crystal & space group & functional & result \\
\hline
TlAgZn$_7$Be$_7$S$_{16}$ & Cm & r2SCANh & magnetic moment 0.00 μB/formula unit \\
K$_2$UTiO$_6$ & C2/m & r2SCAN & magnetic moment per formula unit 0.00 μB \\